Formula; Symmetry; Case; lab value; Method; Result
Ba2Fe4AsP3; Amm2, No. 38; -; -; r²SCAN; "C44 39.3 GPa; C55 43.3 GPa; C66 54.9 GPa"
CuS; F-43m, No. 216; -; -; r²SCAN; "mean atoms-in-molecules (AIM) charge on Cu 0.66 e; mean atoms-in-molecules (AIM) charge on S -0.66 e"
ScSb; P63/mmc; started as NiAs type; -; HSE; theoretical electronic band gap 0.00 eV
KNa2YSi6O15; Imma, No. 74; -; -; r²SCAN; "average frequency weighted by the K partial VDOS 98 1/cm; average frequency weighted by the Na partial VDOS 195 1/cm; average frequency weighted by the Y partial VDOS 197 1/cm; average frequency weighted by the Si partial VDOS 596 1/cm; average frequency weighted by the O partial VDOS 513 1/cm"
NbVCAs; P-3m1, No. 164; -; -; r²SCAN; ρλ along the worst axis 13.5 ×10⁻¹⁶ Ω m²
Nd2O2S; P-3m1, No. 164; evaluated at temperature T = 300 K; -; r²SCAN; "κ_lat (a axis) 16 W/m·K; LTC along the b-axis 16 W/m·K; phonon thermal conductivity parallel to c 11 W/m·K"
PdSiTe4; C2/m, No. 12; -; -; r²SCAN+rVV10; average volume per atom 26.2 Å³ per atom
CaMg2Ga; Cmcm; -; -; r²SCAN; "bare intraband plasma frequency ħω_p 4.24 eV; lowest unscreened intraband plasma energy over electric-field directions 3.98 eV; first (lowest) plasmon energy 11.50 eV; negative of the ratio of the real to the imaginary part of the permittivity at 633 nm 0.49; solar absorptance at zero transmittance 35 %; fraction of daylight transmitted by a 10-nm-thick film 19 %"
Y2Ag2ZrSnS8; C2/m; -; -; MACE-MPA-0 (machine-learned potential); lowest optical-branch frequency at the BZ center (negative for an imaginary mode) 41.90 1/cm
Zr3O3N2; Cmcm, No. 63; vacant N site (Va_N); -; r²SCAN with HSE06 band edges; "ZPL position for hole capture by a center of charge +1 2.19 eV; lattice relaxation energy for hole capture by the +1 charge state 0.74 eV; avg. phonon energy (h⁺ capture at q = +1) 60 meV; lower bound on the Huang–Rhys factor S for hole capture in charge state +1 12.3; classical barrier for nonradiative hole capture in charge state +1 0.71 eV; free-to-bound emission peak (radiative hole capture, initial q = +1) 1.45 eV"
Cu2Au4GaSb; R-3m, No. 166; -; -; r²SCAN; D(EF) with spin-orbit interaction 0.30 per eV per atom
cubic ZrRu(110)/rhombohedral GaBO3(10-11) interface; -; -; -; r²SCAN+rVV10; "smallest cross-interface atomic separation 2.13 Å; dipole-induced potential shift at the interface -0.114 eV"
Mg2HfSnO6; R3; -; -; r²SCAN; electron band mass 0.44 mₑ
Tl2SiS3; C2/m; -; Tl2SiS3 (P-1): band gap = 2.6 eV; HSE; theoretical direct gap Eg,dir 2.881 eV
Rb3Fe(PO4)2; C2/m; -; -; r²SCAN+U shifted to the HSE06 gap; "long-wavelength limit of the optical refractive index n∞ 1.72; electronic dielectric constant 2.95; refractive index at 589 nm 1.76; birefringence in the long-wavelength limit 0.030; optical anisotropy Δn (589 nm) 0.034; Abbe number (νd) 20"
Ga3SnTe4; C2/m, No. 12; -; -; HSE; theoretical Eg^dir 1.02 eV
NaEuP2O7; P2_1/c, No. 14; 151Eu Mössbauer resonance; -; r²SCAN; Eu isomer shift relative to EuF3 0.4 mm/s
Sc6Au5Ga; Cmmm; -; -; r²SCAN; "σ_abs/V for a small spherical nanoparticle in water at λ = 400–700 nm 22 μm²/μm³; σ_abs/V for a small spherical nanoparticle in water at λ = 700–1350 nm 9.1 μm²/μm³"
Ti3TaSn2; Cmmm, No. 65; -; -; r²SCAN; "C11 178 GPa; C12 97.2 GPa; C13 122 GPa; C22 212 GPa; C23 87.0 GPa; C33 167 GPa"
Mg2Ag3Al; Cmcm, No. 63; -; -; r²SCAN; "λ_dip (reflectance) 700 nm; reflectance at the local minimum of the reflection spectrum 56 %"
Cs2CrP3O10; P2_1/c, No. 14; -; -; r²SCAN+U shifted to the HSE06 gap; "refractive index along the b axis at 589 nm 1.60; 589 nm refractive index along an indicatrix axis inclined at 38° to a 1.60; n(589 nm) at 32° from c 1.62"
Ca2NI; P6_3/mmc, No. 194; -; -; r²SCAN; formation energy per atom -1.38 eV/atom
Au6AlBi; P4/mmm, No. 123; -; -; r²SCAN; "unscreened plasma frequency 5.18 eV; RMS Fermi velocity 7.97 ×10⁵ m/s; interconnect figure of merit ρλ 15.9 ×10⁻¹⁶ Ω m²; minimum plasma energy ħω_p 5.01 eV; maximum Drude plasma frequency 5.27 eV; ρ × λ (best axis) 15.2 ×10⁻¹⁶ Ω m²"
RbNpVBr6; P-31c, No. 163; -; -; r²SCAN+U; average volume per atom 38.0 Å³ per atom
CsV2Cl8; C2/m, No. 12; -; -; r²SCAN+U+rVV10; formation energy per atom -1.48 eV/atom
Nb2Cr4Al3C3; C2/c, No. 15; -; -; r²SCAN; ρλ along the worst axis 98.2 ×10⁻¹⁶ Ω m²
Sc2CrTeO8; Cmmm; -; -; r²SCAN; "antiferromagnetic ordering temperature 8.7 K; mean-field critical temperature 11 K; TCW -11 K; energy width of the spin-wave spectrum 3.3 meV; max. magnon speed 2.1 km s⁻¹; lowest magnon velocity 1.1 km s⁻¹"
Ti5Ge3; P6_3/mcm, No. 193; Ti diffusing interstitially, path: the easiest; -; r²SCAN on a learned potential's paths; Em 0.40 eV
Ca4Pd; I41/amd; -; -; r²SCAN; "σ_abs/V for a small spherical nanoparticle in water at λ = 400–700 nm 67 μm²/μm³; σ_abs/V for a small spherical nanoparticle in water at λ = 700–1350 nm 5.2 μm²/μm³"
B6O; R-3m, No. 166; -; density = 2.64 g/cm³ (B4C type, powder); r²SCAN+rVV10; "density 2.63 g/cm^3; formation energy with respect to competing phases -42 meV atom⁻¹; cohesive energy Ec 6.57 eV/atom"
RaAc2PtO5; P4/mbm, No. 127; -; -; r²SCAN; "mean atoms-in-molecules (AIM) charge on Ra 1.59 e; mean atoms-in-molecules (AIM) charge on Pt 0.66 e; mean atoms-in-molecules (AIM) charge on Ac 2.21 e; mean atoms-in-molecules (AIM) charge on O -1.33 e"
C12H14Cl2N4Pd2; P2_1/c, No. 14; -; -; r²SCAN+rVV10 shifted to the HSE06 gap; "theoretical absorption onset energy minus bandgap 0.21 eV; lowest photon energy with direct absorption coefficient α_dir ≥ 10 μm⁻¹ 2.23 eV; linear absorption coefficient (direct transitions, 589 nm) 0.00 per μm; maximum theoretical PV efficiency for a 0.5-micrometer-thick absorber (direct absorption only) 15.9 %"